| Crystal | Space group | Theory | Result |
|---|---|---|---|
| PbCdSe2 | P4/nmm | GAM | unit cell volume 236.2 Å³; number of atoms in the cell 8 |
| titanium diselenide (TiSe2) | P63/mmc | r²SCAN+rVV10 | unit cell volume 135.0 Å³; number of atoms in the cell 6 |
| PbTaO3 | Pm-3m | vdW-DF3-opt1 | unit cell volume (Z = 1) 66.19 Å³; volume per atom 13.24 Å³ |
| Ti6CN5 | P-3m1 | PET-MAD-S 1.6 (machine-learned potential) | unit cell volume 116.0 Å³; number of formula units Z 1 |
| Mn4FeAl2O | P-3m1 | DFT-PBEsol | unit cell volume 88.08 Å³; number of formula units Z 1 |
| Y2AsO4(N3) | C2 | r²SCAN+rVV10 | unit cell volume (Z = 4) 576.8 Å³ |
| BiAsSe | Pnma | DFT-PBEsol | unit cell volume (Z = 4) 300.8 Å³; volume per atom 25.07 Å³ |
| CuCoCr2Te6 | P3m1 | DFT (r2SCAN) | unit cell volume 998.8 Å³; number of atoms in the cell 40 |